Simulation summary

DFT-r2SCAN gives MgPt2Ga (P4/mmm) an energy above hull of 5 meV/atom, a cohesive energy of 4.79 eV/atom, a states at Fermi level of 0.20 per eV per atom, an unenhanced Sommerfeld coefficient of 1.88 mJ/(mol K²), a density of 13.46 g/cm³ and a formation energy with spin-orbit coupling of -0.780 eV/atom.
DFT-r2SCAN gives Hf$_{2}$Fe$_{5}$B$_{4}$ (Fmmm) an energy above hull of 254 meV/atom, a cohesive energy of 5.86 eV/atom, a states at Fermi level of 0.48 per eV per atom, an unenhanced Sommerfeld coefficient of 12.5 mJ/(mol K²), a density of 9.61 g/cm³ and a formation energy with spin-orbit coupling of -0.330 eV/atom.
DFT-r2SCAN gives MnNiRuSi (F-43m) an energy above hull of 71 meV/atom, a cohesive energy of 5.18 eV/atom, a states at Fermi level of 0.31 per eV per atom, an unenhanced Sommerfeld coefficient of 2.88 mJ/(mol K²) and a density of 8.21 g/cm³.
DFT-r2SCAN predicts that Mg$_{4}$PdPtSi$_{2}$ (P-6m2) has an energy above hull of 21 meV/atom, a cohesive energy of 3.80 eV/atom, a states at Fermi level of 0.25 per eV per atom, an unenhanced Sommerfeld coefficient of 4.64 mJ/(mol K²), a density of 5.57 g/cm³ and a formation energy with spin-orbit coupling of -0.548 eV/atom.
DFT-r2SCAN predicts that La$_{5}$Cu$_{6}$O$_{4}$S$_{7}$ (Imma) has an energy above hull of 10 meV/atom, a cohesive energy of 5.39 eV/atom, a states at Fermi level of 0.23 per eV per atom, an unenhanced Sommerfeld coefficient of 12.1 mJ/(mol K²) and a density of 5.83 g/cm³.
DFT-r2SCAN predicts that Sr$_{2}$AlGe (P2$_{1}$/m) has an energy above hull of 46 meV/atom, a cohesive energy of 3.28 eV/atom, a states at Fermi level of 0.53 per eV per atom, an unenhanced Sommerfeld coefficient of 5.04 mJ/(mol K²) and a density of 3.69 g/cm³.
DFT-r2SCAN gives RuAsO$_{4}$ (I4$_{1}$md) an energy above hull of 40 meV/atom, a cohesive energy of 4.60 eV/atom, a states at Fermi level of 0.09 per eV per atom, an unenhanced Sommerfeld coefficient of 1.26 mJ/(mol K²) and a density of 6.58 g/cm³.
DFT-r2SCAN predicts that LaCoIr$_{2}$Ga$_{4}$ (R-3m) has an energy above hull of 89 meV/atom, a cohesive energy of 4.84 eV/atom, a states at Fermi level of 0.46 per eV per atom, an unenhanced Sommerfeld coefficient of 8.72 mJ/(mol K²), a density of 10.52 g/cm³ and a formation energy with spin-orbit coupling of -0.550 eV/atom.
DFT-r2SCAN predicts that Ca$_{2}$Fe$_{2}$CP$_{2}$ (C2/m) has an energy above hull of 83 meV/atom, a cohesive energy of 4.65 eV/atom, a states at Fermi level of 0.23 per eV per atom, an unenhanced Sommerfeld coefficient of 3.78 mJ/(mol K²) and a density of 3.92 g/cm³.
DFT-r2SCAN predicts that La$_{3}$Cu$_{3}$Au$_{2}$ (Cmcm) has an energy above hull of 48 meV/atom, a cohesive energy of 4.28 eV/atom, a states at Fermi level of 0.73 per eV per atom, an unenhanced Sommerfeld coefficient of 13.76 mJ/(mol K²), a density of 8.90 g/cm³ and a formation energy with spin-orbit coupling of -0.502 eV/atom.
DFT-r2SCAN predicts that Y$_{2}$InGa$_{9}$ (P4/mmm) has an energy above hull of 129 meV/atom, a cohesive energy of 3.28 eV/atom, a states at Fermi level of 0.43 per eV per atom, an unenhanced Sommerfeld coefficient of 12.1 mJ/(mol K²) and a density of 6.51 g/cm³.
DFT-r2SCAN gives Ni$_{2}$Pd$_{3}$Pt$_{3}$ (Immm) an energy above hull of 22 meV/atom, a cohesive energy of 4.90 eV/atom, a states at Fermi level of 0.77 per eV per atom, an unenhanced Sommerfeld coefficient of 14.56 mJ/(mol K²), a density of 15.08 g/cm³ and a formation energy with spin-orbit coupling of -0.070 eV/atom.